First-principles data

crystal, symmetry, system, method, remark, result
GeSe (germanium selenide), R3m, -, r2SCAN shifted to the HSE06 gap, -, theoretical absorption onset relative to the band gap 0.29 eV; photon energy at which the direct absorption coefficient reaches 10 μm⁻¹ 1.44 eV; direct-transition absorption coefficient α(589 nm) 34 per μm; ideal solar cell efficiency for a 0.5 μm thick absorber with direct absorption only 15.9 %
monoclinic HfO2, P21/c, Lu on Hf's site next to Sr on Hf's site, r2SCAN, the host may rearrange around Lu_Hf–Sr_Hf(+2); the host may rearrange around Lu_Hf–Sr_Hf(0), transition level (2+/0) above E_v -0.40 eV
diamond-cubic carbon, -, "diffusion of the Al_C-Va_C complex, -2 charge state, unpaired electrons: 1", r2SCAN, The r2SCAN search in the smaller supercell gave a path whose top lies 0.2 eV above this path's highest saddle in that same cell, barrier to long-range migration in three dimensions 7.24 eV; highest TS energy among impurity hops 7.24 eV
MgZrAuAg, F-43m, -, SevenNet-0 (machine-learned potential), -, compression modulus 105 GPa
LiLa2MoO6, P2_1/c, -, r2SCAN+U, -, net magnetization 0.092 T
Cu2Mn3Ti(PO4)6, P1, -, r2SCAN+U, -, m_e* 4.80 mₑ
TiSi2 in contact with InAlP2(110), -, -, r2SCAN, -, interfacial energy 1.06 J m-2
CaZnMn3Si5O15, P-1, -, HSE06, -, largest magnitude of the magnetisation integrated over one Mn-centred atomic sphere 4.26 μ_B
CaCuAsF, P4/nmm, -, r2SCAN, -, atomic volume 16.3 A^3/atom
InSiSe3, P-31m, vacant Se site (Va_Se), r2SCAN+rVV10 with HSE06 band edges, -, unpaired electron number in the q = +2 state 0.00; unpaired electron number in the q = +1 state 1; unpaired electron number in the q = 0 state 0.00
MgHg4S3Se2, R3m, -, PBEsol, -, formation energy per atom -0.43 eV/atom
Zn2Y2Cu2As3P, Cm, "(001) biaxial strain, ε = -2%", r2SCAN, -, minimum optical phonon frequency ω_min at the Γ point (imaginary modes negative) 70.35 cm-1
LiAlGe(110) (F-43m)/LiAlSi(110) (F-43m) interface, -, -, r2SCAN+rVV10 with HSE06 band edges, -, E_v(film) - E_v(substrate) 0.247 eV; E_c(film) - E_c(substrate) 0.109 eV
Tc3Se4I, P2_1/c, "vacant Se site (Va_Se), 4e site, x = 0.3, y = 0.6, z = 0.26, in the growth limit that most favours the defect", r2SCAN+rVV10 with HSE06 band edges, -, midgap formation energy 1.77 eV
Ba3(VO)2(PO4)4, P-1, "vanadium self-interstitial, at the chemical potentials of the host's decomposition phases", r2SCAN with HSE06 band edges, further charges may be stable, defect formation energy of the +5 charge state for E_F at the valence band edge -5.41 eV; defect formation energy of the +4 charge state for E_F at the valence band edge -4.54 eV; defect formation energy of the +3 charge state for E_F at the valence band edge -3.22 eV; defect formation energy of the +2 charge state for E_F at the valence band edge -1.45 eV; defect formation energy of the +1 charge state for E_F at the valence band edge 0.85 eV
"N substituting for As at the Al(001)/GaAs(001) interface, As-terminated", -, impurity sheet density 1.56×10¹⁴ cm⁻², HSE06, an idealized interface; the same calculation in r2SCAN failed its lab check on Si and Ge, "E_rel (As site, GaAs interior, main interface site = 0) 0.76 eV; energy difference (As site in the 3rd atomic plane of GaAs minus main interface site) 0.68 eV; relative energy E_rel at the arsenic site in the 1st atomic plane of GaAs (main interface site taken as zero) 0.00 eV"
HfTi2Se, Cmcm, -, r2SCAN, -, compression modulus 139 GPa
Hf4Zr3N8, C2/m, -, r2SCAN, -, rigidity modulus 172 GPa; E-modulus 418 GPa; Poisson ratio (ν) 0.21; density ρ 9.83 g/cc; bulk modulus under hydrostatic loading 243 GPa; elastic anisotropy index Aᵁ 0.07
InTeS, P2_1/c, (011) facet, r2SCAN+rVV10, -, surface energy σ 0.44 J m-2
gamma′-gallium selenide, R-3m, electrons as charge carriers, r2SCAN + SOC, -, maximum PF/τ at room temperature 15 ×10¹⁰ W/(m K² s); maximum PF/τ at 600 K 42 ×10¹⁰ W/(m K² s); maximum PF/τ at 900 K 74 ×10¹⁰ W/(m K² s)
ferroelectric barium aluminate, -, "H interstitial defect (H_i), optimal growth conditions for forming the defect", r2SCAN with HSE06 band edges, -, defect formation energy of the +1 charge state for E_F at the valence band edge -1.77 eV; defect formation energy of the 0 charge state for E_F at the valence band edge 2.88 eV; defect formation energy of the -1 charge state for E_F at the valence band edge 5.69 eV
BaSr3Bi4O12, P1, -, r2SCAN, -, C11 183 GPa; C12 97.6 GPa; C13 79.4 GPa; C22 192 GPa; C23 74.8 GPa; C33 188 GPa
Hf2NbVGe2, Immm, -, r2SCAN, -, interband contribution to ε_2 at 0.5 eV 40; interband contribution to ε_2 at 0.75 eV 35; interband contribution to ε_2 at 1 eV 33; interband contribution to ε_2 at 1.25 eV 30; interband contribution to ε_2 at 1.5 eV 28; interband contribution to ε_2 at 2 eV 21
Li2GaAlSi2, P-4m2, (100) surface, r2SCAN, -, surface energy σ 0.92 J m-2
CuIn5Te8, P-42m, at 600 K, r2SCAN+rVV10, -, third- to second-order force ratio F_3/F_2 in percent at classical thermal displacements 29; 4ph percentage of the scattering rate of heat-carrying modes 22; percentage of lattice thermal conductivity from wave-like tunnelling 11
SmCrO3 (samarium chromite), Pnma, -, revPBE+D3, 4f moments left out, spin moment of chromium 2.25 μ_B
MgZrMn2Ge2, P4mm, -, r2SCAN, -, rigidity modulus 63.1 GPa; E-modulus 154 GPa; Poisson ratio (ν) 0.22; density ρ 5.93 g/cc; bulk modulus under hydrostatic loading 92.3 GPa; elastic anisotropy index Aᵁ 0.20
CaLaPd2As2, P-3m1, uniaxial [11-20] strain of +2.4%, r2SCAN, -, minimum optical phonon frequency ω_min at the Γ point (imaginary modes negative) 66.62 cm-1
HfTiRu2, Fm-3m, -, r2SCAN, -, compression modulus 217 GPa
Ca3MgO, Pm-3m, -, r2SCAN with the coupling to phonons, -, "linear specific heat coefficient γ_el (r2SCAN, incl. any SOC correction) 7.22 mJ/(mol K²)"
FeAl6, Cmcm, -, r2SCAN, -, rigidity modulus 67 GPa; E-modulus 169 GPa
Ag2CuNTe4, I-42m, -, HSE06, -, theoretical energy gap 0.00 eV